* orthorhombic In$_2$Eu$_3$P$_4$ [Pnnm]: rVV10 unit cell volume 455.9 Å³, number of atoms in the cell 18, volume per atom 25.33 Å³
* trigonal Bi$_2$Mg$_2$Ca [P-3m1]: DFT-PBEsol volume of the conventional unit cell 147.4 Å³, number of formula units Z 1
* Sn5Si3 [P1]: DFT-PBEsol cell volume V (8 atoms) 204.4 Å³
* tetragonal ZnNaP [P4/nmm]: DFT-HSE06 volume of the unit cell (Z = 2) 113.3 Å³
* Cu2HfZr2S8 [C2/m]: DFT (LDA) unit-cell volume 491.1 Å³, number of formula units Z 2, volume per atom 18.89 Å³
* CaBi2Ta2O9 [Cmc21]: DFT-r2SCAN unit cell volume 749.3 Å³, number of atoms in the cell 56
* cubic Ti$_3$CrN$_4$ [Pm-3m]: DFT-r2SCAN unit cell volume 74.72 Å³, number of formula units Z 1, volume per atom 9.340 Å³
* LaV5P3 [Cmcm]: DFT-PBE unit cell volume 560.9 Å³, number of atoms in the cell 36
* orthorhombic ordered Cd$_{0.25}$Hg$_{0.75}$S$_{0.25}$Te$_{0.75}$ [Amm2]: HISS unit cell volume (16 atoms) 513.4 Å³
* cubic ZnTm [Pm-3m]: SCAN unit cell volume (2 atoms) 41.86 Å³
* cuprostibite (Cu$_2$Sb): MACE-MPA-0 (machine-learned potential) unit cell volume (6 atoms) 98.96 Å³
* monoclinic InTlNa$_2$Cl$_4$ [P2/m]: DFT-r2SCAN unit cell volume (Z = 1) 216.0 Å³, volume per atom 27.00 Å³
* Li2ZnSnS4 [I-4]: DFT-PBEsol conventional cell volume (Z = 2) 337.9 Å³, volume per atom 21.12 Å³
* rhombohedral SnCd$_4$Se$_5$ [R-3m]: MACE-MPA-0 (machine-learned potential) cell volume V (hexagonal axes) 733.4 Å³, number of formula units Z 3
* tetragonal Zn$_3$CaO$_4$ [P-4m2]: MACE-MPA-0+D3(BJ) (machine-learned potential) unit-cell volume (Z = 1) 106.8 Å³
* B2 AlRh [Pm-3m]: PET-MAD-S 1.6 (machine-learned potential) unit cell volume (Z = 1) 26.48 Å³, volume per atom 13.24 Å³
* Pt4GeSi [P-6m2]: DFT-PBE unit cell volume 93.45 Å³, number of formula units Z 1, volume per atom 15.57 Å³
* orthorhombic YSi$_2$ [Cmcm]: BEEF-vdW unit cell volume (12 atoms) 239.9 Å³
* rhombohedral ordered PbS$_{0.5}$Te$_{0.5}$ [R-3m]: DFT (LDA) unit cell volume (hexagonal axes) 336.8 Å³, number of atoms in the cell 12
* tetragonal In$_4$IrLu$_5$ [P4/mmm]: DFT-r2SCAN unit cell volume (10 atoms) 236.4 Å³
* monoclinic ordered RbO$_2$I$_{0.5}$Cl$_{0.5}$ [C2/m]: DFT-PBEsol volume of the unit cell (32 atoms) 659.7 Å³, volume per atom 20.61 Å³
* rhombohedral Au$_2$Ti$_2$C [R-3m]: PET-OMAD-S (machine-learned potential) unit-cell volume (hexagonal axes, 15 atoms) 213.8 Å³
* NiAs-type SnPt: CHGNet 0.3.0 (machine-learned potential) (remark: doubtful: it relaxed to a cell whose proportions differ from the given one's by over 8%) unit cell volume (Z = 2) 82.69 Å³
* monoclinic Pb$_4$SSe$_2$Te [P2/m]: HISS+SOC unit cell volume 233.2 Å³, number of formula units Z 1